Calculated properties

At the r2SCAN level, TbNiZn (P6̄2m) shows a C11 of 133 GPa, a C12 of 69.6 GPa, a C13 of 80.6 GPa, a C33 of 127 GPa and a C44 of 40.8 GPa.

According to r2SCAN, ordered Zr₀.₂₅Ti₀.₇₅Co (P4/mmm) has a C11 of 251 GPa, a C12 of 92.1 GPa, a C13 of 103 GPa, a C33 of 251 GPa, a C44 of 78.3 GPa and a C66 of 81.1 GPa.

According to r2SCAN+rVV10, SnTe₅ (P2/m) has a C44 of 17.5 GPa, a C55 of 39.1 GPa, a C66 of 11.6 GPa, a C15 of 3.9 GPa, a C25 of -19.1 GPa and a C35 of 13.6 GPa.

According to r2SCAN, ScAl (Pbam) has a C44 of 78.4 GPa, a C55 of 76.2 GPa and a C66 of 23.2 GPa.

According to r2SCAN+rVV10, CsErSiS4 (P212121) has a C44 of 12.0 GPa, a C55 of 6.7 GPa and a C66 of 17.7 GPa.

At the r2SCAN level, Sc₂PdGe (P2₁/m) shows a C11 of 181 GPa, a C12 of 80.9 GPa, a C13 of 58.6 GPa, a C22 of 178 GPa, a C23 of 81.0 GPa and a C33 of 133 GPa.

According to r2SCAN, RbNaZn₂P₂ (P3̄m1) has a C11 of 133 GPa, a C12 of 36.2 GPa, a C13 of 12.8 GPa, a C33 of 48.9 GPa, a C44 of 18.8 GPa and a C14 of 5.3 GPa.

According to r2SCAN, Y₂Rh₃CuGe₄ (P4̄m2) has a C11 of 184 GPa, a C12 of 90.5 GPa, a C13 of 134 GPa, a C33 of 179 GPa, a C44 of 45.3 GPa and a C66 of 17.8 GPa.

According to r2SCAN, half-Heusler ZrPdSn has a C11 of 199 GPa, a C12 of 94.3 GPa and a C44 of 69.2 GPa.

At the r2SCAN+rVV10 level, NiIrTe₄ (P2/m) shows a C44 of 37.2 GPa, a C55 of 23.3 GPa, a C66 of 20.8 GPa, a C15 of 5.2 GPa, a C25 of -8.7 GPa and a C35 of 15.7 GPa.

According to r2SCAN, triclinic rubidium niobate has a C24 of 11.1 GPa, a C25 of -5.4 GPa, a C26 of -12.7 GPa, a C34 of 10.1 GPa, a C35 of 4.4 GPa and a C36 of -0.7 GPa.

According to r2SCAN, Sc3AuIn2 (P4/mmm) has a C11 of 116 GPa, a C12 of 58.3 GPa, a C13 of 69.6 GPa, a C33 of 105 GPa, a C44 of 57.7 GPa and a C66 of 53.7 GPa.

According to r2SCAN+U, Mg2V3O8 (C2/m) has a C11 of 259 GPa, a C12 of 86.7 GPa, a C13 of 116 GPa, a C22 of 217 GPa, a C23 of 106 GPa and a C33 of 259 GPa.

According to r2SCAN+U, BiMn(AsO4)2 (I-4m2) has a C11 of 165 GPa, a C12 of 67.4 GPa, a C13 of 90.9 GPa, a C33 of 286 GPa, a C44 of 51.8 GPa and a C66 of 19.0 GPa.

At the r2SCAN+rVV10 level, TiNiBi (Pmma) (remark: elastically unstable) shows a C44 of -2.9 GPa, a C55 of 22.8 GPa and a C66 of 35.4 GPa.

According to r2SCAN, Ca3NiGa3Si2 (P-62m) has a C11 of 119 GPa, a C12 of 38.8 GPa, a C13 of 42.9 GPa, a C33 of 142 GPa and a C44 of 65.9 GPa.